Simulation summary

According to PBEsol, Pb substituting for Sb in TiNb2Sb in P42/mmc (1 in 8) has a density of states within about 0.4 eV of the Fermi level of 1.096 states/eV per atom.
According to r2SCAN, Sr8NiFe6RhO24 in Pm-3m, No. 221 has an energy above competing phases of 14 meV/atom and a states at Fermi level of 0.27 per eV per atom.
According to AK13, Cd2HgZn2Se5 in R3m has a theoretical band gap of 1.39 eV.
According to r²SCAN+rVV10, Y5ZrSb6 in C2/m, No. 12 has a nearest neighbours (Zr–Sb) of 2.98 Å and a nearest neighbours (Y–Sb) of 3.06 Å.
At the r2SCAN level, Co2Si in P-62m, No. 189 shows a theoretical band gap of 0.00 eV. When Co2Si (Pnma) is measured, the band gap is 0 eV (metallic, no gap).
At the r2SCAN level, CaLa8Rh4 in C2/m, No. 12 shows a mean Bader basin volume (Ca) of 43.9 Å³, a mean Bader basin volume (La) of 33.4 Å³ and a mean Bader basin volume (Rh) of 33.8 Å³.
At the r2SCAN level, NaCaVO4 in Cmcm, No. 63 (remark: has imaginary modes; without LO-TO splitting) shows a highest zone-center phonon of 887 cm⁻¹.
At the HSE06 level, SnCd4Se5 in I-4, No. 82 (+3% biaxial strain in the (001) plane) shows a theoretical band gap of 1.90 eV.
According to r2SCAN, Au2BiP2 in C2/m, No. 12 has an energy above hull of 21 meV/atom, a cohesive energy of 3.29 eV/atom, a density of 9.89 g/cm³ and a formation energy with spin-orbit coupling of -0.086 eV/atom.
According to r²SCAN+rVV10, Hg2Cd2Te3Se(122) surface in Pmm2, No. 25 has a surface energy of 0.32 J/m².
According to GW (G₀W₀@r²SCAN), rock-salt BaTe in Fm-3m has a theoretical least direct gap of 3.43 eV, a quasiparticle weight at valence top of 0.78, a quasiparticle weight at conduction bottom of 0.81, a theoretical band gap with spin-orbit coupling of 2.76 eV and a theoretical least direct gap with spin-orbit coupling of 3.16 eV.
According to HSE06, CaAgGaF6 in P-31c, No. 163 has a theoretical band gap of 4.62 eV.